First-principles data

At the r2SCAN+D3(BJ)-ATM level, the Fr(i)^{0} defect in Fr2HCl (space group No. 166) (28-atom supercell, referenced to the pure elements) (remark: doubtful: it includes the strain energy of another functional's geometry) shows a formation energy of 2.17 eV. At the PBEsol level, the V(O)^{0} defect (next to 1 Al and 2 Ga) in indium gallium aluminum oxide (In2GaAlO6) (space group No. 1) (30-atom supercell, referenced to the pure elements) shows a formation energy of 4.44 eV. At the HSE06 level, the S(Sn)^{0} defect in tin mercury sulfide (Sn2HgS3) (space group No. 139) (30-atom supercell, referenced to the pure elements) (remark: doubtful: it includes the strain energy of another functional's geometry) shows a formation energy of 1.79 eV. According to TM, the V(Si)^{0} defect (site 2 of 8) in SnGeSi8 (space group No. 1) (30-atom supercell, referenced to the pure elements) (remark: doubtful: it includes the strain energy of another functional's geometry) has a formation energy of 2.37 eV. According to r2SCAN+SOC, the V(Pd)^{0} defect (next to 2 Cu, 6 In and 6 Pd) in Pd6CuIn5 intermetallic (space group No. 12) (24-atom supercell, referenced to the pure elements) (remark: doubtful: it includes the strain energy of another functional's geometry) has a formation energy of 0.86 eV. At the HSE06 level, the V(O)^{0} defect (next to 3 Ga and 1 Mg) in magnesium zinc gallium oxide (MgZnGa4O8) (space group No. 12) (28-atom supercell, referenced to the pure elements) (remark: doubtful: it includes the strain energy of another functional's geometry) shows a formation energy of 5.28 eV. According to r2SCAN+rVV10, a neutral Hg vacancy in β-HgS (space group F-43m) (Hg-rich) has a formation energy of 2.19 eV. At the r²SCAN level, the V(Pt)^{0} defect (site 3 of 4) in Mg2Pt9Ga intermetallic (space group No. 123) (24-atom supercell, referenced to the pure elements) shows a formation energy of 1.94 eV. According to r2SCAN+U, the V(O)^{0} defect in Ni5ZrO4(BO3)2 (space group No. 26) (at the O-rich extreme) has a formation energy of 4.54 eV. According to r2SCAN+rVV10, the Ga(In)^{0} defect in indium gallium selenide (InGaSe3) (space group No. 12) (30-atom supercell, referenced to the pure elements) (remark: doubtful: it includes the strain energy of another functional's geometry) has a formation energy of 0.30 eV. According to PET-OMat-S (machine-learned potential), the V(Pt)^{0} defect (5-fold site) in Ba2Pt3AgSn4 intermetallic (space group No. 115) (30-atom supercell, referenced to the pure elements) has a formation energy of 1.85 eV. At the SevenNet-0+D3(BJ) (machine-learned potential) level, the V(Si)^{0} defect (4-fold site) in tantalum ruthenium nickel silicide (Ta2RuNiSi2) (space group No. 160) (24-atom supercell, referenced to the pure elements) shows a formation energy of 3.39 eV. According to r²SCAN, the V(In)^{0} defect in Mn2Sc3In2Ti4N8 (space group No. 164) (at the In-rich extreme) has a formation energy of 0.25 eV. At the PBEsol level, the Ag(P)^{0} defect (3-fold site) in calcium silver zinc phosphide (Ca3Ag2Zn2P4) (space group No. 164) (33-atom supercell, referenced to the pure elements) shows a formation energy of 3.06 eV. According to r²SCAN, the Cu(i)^{0} defect in Ba3SiO (space group No. 62) (40-atom supercell, referenced to the pure elements) (remark: doubtful: a label or description may not fit the structure that was computed) has a formation energy of 0.97 eV. According to r2SCAN+U, the V(O)^{0} defect in CrGeSbO6 (space group No. 102) (at the O-rich extreme) has a formation energy of 4.20 eV. At the r²SCAN level, the V(Pr)^{0} defect in praseodymium oxide (Pr2O3) (space group No. 206) (lattice site 24d, (x, y, z) = (0.28, 0, 0.25), μ_Pr at the Pr-rich limit) shows a formation energy of 12.73 eV. At the r2SCAN+rVV10 level, the V(Cu)^{0} defect (next to 9 Cu, 2 La and 1 Ni) in LaNiCu11 intermetallic (space group No. 2) (26-atom supercell, referenced to the pure elements) shows a formation energy of 1.19 eV. At the HSE06 level, the V(Mg)^{0} defect (site 5 of 5) in CaMg14Hf intermetallic (space group No. 123) (32-atom supercell, referenced to the pure elements) (remark: doubtful: it includes the strain energy of another functional's geometry) shows a formation energy of 1.02 eV. According to r²SCAN, a neutral Sn vacancy in PtInSn (space group F-43m) (Sn-rich) has a formation energy of 1.54 eV. According to r²SCAN, a neutral Co vacancy in Heusler Co2FeGe (space group Fm-3m) (Co-rich) has a formation energy of 0.74 eV. According to BEEF-vdW, the V(Hf)^{0} defect in hafnium zirconium niobium nitride (HfZrNb2N4) (space group No. 156) (32-atom supercell, referenced to the pure elements) (remark: doubtful: it includes the strain energy of another functional's geometry) has a formation energy of 2.62 eV. According to r²SCAN, the V(O)^{0} defect in cordierite (Mg2Al4Si5O18) (Wyck. 8l, x/a = 0.08, y/b = 0.66, z/c = 0, O-rich chemical potential limit) has a formation energy of 5.98 eV. At the PET-OMAD-S (machine-learned potential) level, the Sb(Au)^{0} defect in gold silver antimonide (AuAgSb) (space group No. 216) (24-atom supercell, referenced to the pure elements) shows a formation energy of 0.88 eV. According to r²SCAN, a neutral Cu vacancy in CuV2O6 (space group P-1) (Cu-rich) has a formation energy of 3.93 eV. At the r2SCAN+SOC level, the V(Ru)^{0} defect (next to 6 Ru, 6 Ti and 2 Zn) in Ti5Ru6Zn intermetallic (space group No. 71) (24-atom supercell, referenced to the pure elements) (remark: doubtful: it includes the strain energy of another functional's geometry) shows a formation energy of 2.31 eV. At the r²SCAN level, the As(i)^{0} defect in strontium calcium silver arsenide (SrCaAg2As2) (space group No. 164) (24-atom supercell, referenced to the pure elements) shows a formation energy of 1.78 eV. According to r²SCAN, the V(Te)^{0} defect in copper zinc gallium telluride (CuZn2GaTe4) (space group No. 121) (at the Te-rich extreme) has a formation energy of 2.92 eV. At the SevenNet-l3i5 (machine-learned potential) level, the V(Ge)^{0} defect (9-fold site) in scandium germanide (Sc5Ge3) (space group No. 69) (32-atom simulation cell, Ge-rich chemical potentials) shows a formation energy of 2.43 eV. At the LDA level, the Ag(Sc)^{0} defect in ScHfAg4 intermetallic (space group No. 123) (24-atom supercell, referenced to the pure elements) (remark: doubtful: it includes the strain energy of another functional's geometry) shows a formation energy of 1.91 eV. According to r²SCAN, a neutral Sn interstitial in Sn2GeSi (space group Pm) (24-atom cell, from the pure elements) has a formation energy of 2.67 eV. According to r2SCAN+rVV10, the V(Cd)^{0} defect in mercury cadmium selenide (HgCd2Se3) (space group No. 9) (under Cd-rich growth conditions, 4a site at x = 0.5, y = 0.08, z = 0.5) has a formation energy of 3.12 eV.